DFT results

With DFT (r2SCAN), we obtain for Ag3VS3Te [R3m, rhombohedral] a unit-cell volume (hexagonal axes) of 662.0 Å³ and a number of formula units Z of 3.

Calculations on CsPuGeS4 [P-1, triclinic] with r2SCAN+rVV10 yield a unit-cell volume (14 atoms) of 389.6 Å³ and a volume per atom of 27.83 Å³.

With DFT (r2SCAN), we obtain for MnCuGa4 [P4_2/mmc, tetragonal] a unit-cell volume of 187.0 Å³ and a number of atoms in the cell of 12.

Calculations on Pt2Si3 [P6_3/mmc, hexagonal] with DFT (r2SCAN) yield a unit-cell volume (10 atoms) of 159.0 Å³.

Calculations on Sr2HfZrO6 [P4/mmm, tetragonal] with DFT (LDA) yield a unit-cell volume (10 atoms) of 136.2 Å³.

With DFT (r2SCAN), we obtain for NiPtBi2 [P-3m1, trigonal] a unit-cell volume (Z = 1) of 84.56 Å³ and a volume per atom of 21.14 Å³.

Calculations on BiSb3Se3Te3 [Cm, monoclinic] with MACE-MPA-0+D3(BJ) (machine-learned potential) yield a unit-cell volume of 588.5 Å³ and a number of atoms in the cell of 20.

Calculations on PtCoSi [F-43m, cubic] with DFT-PBEsol yield a unit-cell volume of 162.0 Å³, a number of atoms in the cell of 12 and a volume per atom of 13.50 Å³.

With DFT (r2SCAN), we obtain for AlB4As5 [R3m] a unit-cell volume (hexagonal axes) of 461.4 Å³ and a number of atoms in the cell of 30.

With AM05, we obtain for Sr2AgO4 [I4/mmm] a unit-cell volume of 204.9 Å³, a number of atoms in the cell of 14 and a volume per atom of 14.63 Å³.

With DFT (LDA), we obtain for MgGa2GeN4 [Pmm2, orthorhombic] a unit-cell volume (8 atoms) of 91.89 Å³.

Calculations on Ta2Ni3Rh [Amm2, orthorhombic] with hybrid DFT (HSE06) yield a unit-cell volume of 162.1 Å³ and a number of formula units Z of 2.

Calculations on Mg3Cd3Se5S [P31m, trigonal] with DFT-PBE yield a unit-cell volume (12 atoms) of 331.9 Å³.

Calculations on GePb4C [Cm] with mBEEF yield a unit-cell volume (Z = 2) of 355.7 Å³.

Calculations on CuV2O6 [Amm2] with DFT-PBEsol yield a unit-cell volume of 259.2 Å³ and a number of atoms in the cell of 18.

Calculations on PbCd3Se2Te2 [Pm, monoclinic] with DFT-PBE yield a unit-cell volume (16 atoms) of 564.6 Å³ and a volume per atom of 35.28 Å³.

Calculations on Mg2ScPd3 [P4/mmm, tetragonal] with hybrid DFT (HSE06) yield a unit-cell volume of 99.69 Å³ and a number of formula units Z of 1.

With r2SCAN+U, we obtain for Sr2UAmO6 [P2_1/c, monoclinic] a unit-cell volume of 318.0 Å³, a number of formula units Z of 2 and a volume per atom of 15.90 Å³.

With DFT (r2SCAN), we obtain for Ba7Ca3 [Amm2, orthorhombic] a unit-cell volume of 1177 Å³ and a number of formula units Z of 2.

Calculations on CoMn2S4 [C2/m, monoclinic] with DFT-PBEsol (remark: not the ground state) yield a unit-cell volume of 181.9 Å³ and a number of formula units Z of 2.

Calculations on BiI2 [C2/m, monoclinic] with rev-vdW-DF2 yield a unit-cell volume (12 atoms) of 493.1 Å³.

Calculations on CrCoB2 [Pmmn] with DFT-PBE yield a unit-cell volume of 64.56 Å³ and a number of atoms in the cell of 8.

Calculations on As3Cl14Br [I4/m, tetragonal] with DFT-PBEsol yield a unit-cell volume (Z = 2) of 981.8 Å³.

With DFT-PBE, we obtain for Ba3In2P4 [C2/c, monoclinic] a unit-cell volume of 1103 Å³, a number of atoms in the cell of 36 and a volume per atom of 30.65 Å³.

Calculations on SrAgSn3 [I4mm, tetragonal] with vdW-DF yield a unit-cell volume (10 atoms) of 310.4 Å³.

Calculations on Sr2MgZnN [P4/mmm, tetragonal] with MACE-MPA-0 (machine-learned potential) yield a unit-cell volume (Z = 1) of 121.1 Å³.

Calculations on T′-La2CuO4 with SevenNet-l3i5 (machine-learned potential) yield a unit-cell volume (Z = 2) of 204.2 Å³.

With PET-OMAD-S (machine-learned potential), we obtain for YSc2GaN4 [I-4m2, tetragonal] a unit-cell volume (16 atoms) of 187.3 Å³ and a volume per atom of 11.71 Å³.

Calculations on Zr5H6S4 [I4/mmm, tetragonal] with DFT (r2SCAN) yield a unit-cell volume (30 atoms) of 366.6 Å³.

Calculations on W3Mo4 [Fmm2, orthorhombic] with DFT (r2SCAN) yield a unit-cell volume of 442.9 Å³ and a number of formula units Z of 4.

Calculations on CdSnSTe [P1, triclinic] with PET-OMat-S (machine-learned potential) yield a unit-cell volume (16 atoms) of 446.4 Å³.

Calculations on Ag6TaF12 [R-3, rhombohedral] with DFT (r2SCAN) yield a unit-cell volume (hexagonal axes, Z = 3) of 906.3 Å³.